Simulation summary

Within DFT (r2SCAN), migration of the Ga interstitial in 4H-SiC (1+ charge state) (remark: this method missed its lab check) is found to have a migration barrier (within the (0 0 1) plane) of 1.76 eV.
Within hybrid DFT (HSE06), migration of the B interstitial in zincblende ZnS (space group F-43m) (3+ charge state) is found to have a migration barrier (in all three dimensions) of 1.30 eV.
Within DFT (r2SCAN), diffusion of the Ti_In-Va_In complex in bixbyite In2O3 (2- charge state) (remark: The lowest form's or the saddle's largest moves, in the smaller cell and then in HSE06, add up to over 0.8 Å, so HSE06's value is less sure; this method missed its lab check) is found to have a migration barrier (in all three dimensions) of 2.62 eV.